Simulation summary

[Stillinger-Weber (force field)] Hg3Cd5S5Se3 (P3m1): Voigt–Reuss–Hill shear modulus = 30.84 GPa, modulus of elasticity (Hill average) = 78.75 GPa, C11 = 102.2 GPa, C12 = 38.43 GPa, C13 = 35.16 GPa, C33 = 107.4 GPa
[GFN1-xTB (tight binding)] Pd (Fm-3m), +0.75% biaxial strain in the (111) plane: E(ε) − E(0) = 0.523 meV atom⁻¹, average in-plane stress (σxx + σyy)/2 (tensile > 0) = 0.760 GPa
[r²SCAN shifted to the HSE06 gap] Y2RuO6 (No. 14): long-wavelength refractive index = 2.63, clamped-ion dielectric permittivity ε(∞) = 6.90, n at 589 nm = 2.97, birefringence in the long-wavelength limit = 0.309, birefringence (λ = 589 nm) = 0.335, photon energy at which the direct absorption coefficient reaches 1 μm⁻¹ = 1.41 eV
[HSE06 with r²SCAN's spin-orbit shift] Mo0.75W0.25Te2/ZrSeS van der Waals heterostructure (remark: unreliable, as it has next to no gap): theoretical energy gap of ZrSeS = 1.38 eV, theoretical energy gap of Mo0.75W0.25Te2 = 1.33 eV
[r²SCAN with HSE06 band edges] Zn2MoO4(TeO3) (P21), interstitial O, in the growth that favours it most (remark: further charges may be stable): E_form (EF at midgap) = 1.84 eV
[r²SCAN] Ag2Ga2GeO6 (No. 12): Fröhlich coupling constant α for electrons = 1.19, polaron binding energy E_pol (electron) = 80 meV, electron-polaron mass m_pol = 0.50 mₑ, valence-band Fröhlich constant = 2.51, polaronic binding energy of a hole = 173 meV, hole polaron effective mass = 3.2 mₑ
[r²SCAN] Pd6CuBi (No. 123): Fermi-level density of states = 0.74 per eV per atom
[r²SCAN] Zn2MnSe3 (No. 9): average Zn Bader charge = 0.84 e, average Mn Bader charge = 1.13 e, average Se Bader charge = -0.93 e
[r²SCAN] a-B24Fe76 (remark: a learned potential made the glass): constant-volume specific heat (harmonic approximation, 500 K) = 0.519 kJ/(kg K), constant-volume specific heat (harmonic approximation, 600 K) = 0.529 kJ/(kg K)
[r²SCAN+rVV10] NdSbTe (No. 129): Re εr at 633 nm wavelength = 3.7, imaginary part of the dielectric function at 633 nm = 5.9
[r²SCAN] Ga2SeS2 (No. 44): second-order elastic constant C44 = 31.1 GPa, second-order elastic constant C55 = 28.1 GPa, second-order elastic constant C66 = 11.0 GPa
[r²SCAN+U] YCrO3 (yttrium orthochromite) (No. 62): energy separation to the next valence band of the same spin = 0.00 eV
[HSE] SrGaSiH (P3m1), (11-20) surface, 4.2 Å film: theoretical smallest direct gap = 1.624 eV
[r²SCAN+rVV10] MgGaTeI2 (No. 160): volume = 33 Å3/atom
[r²SCAN + spin-orbit coupling] ZrPN3 (No. 15), holes: (S²σ/τ)_max at T = 300 K = 6.7 ×10¹⁰ W/(m K² s), (S²σ/τ)_max at T = 600 K = 17 ×10¹⁰ W/(m K² s), (S²σ/τ)_max at T = 900 K = 27 ×10¹⁰ W/(m K² s)
[r²SCAN+U] NaYCoWO6 (No. 4): G-modulus = 65.9 GPa, Young's modulus = 172 GPa, Poisson's ratio ν = 0.30, calculated density = 6.50 g/cm^3, bulk modulus under hydrostatic loading = 144 GPa, universal anisotropy index (5G_V/GR + KV/KR − 6) = 0.04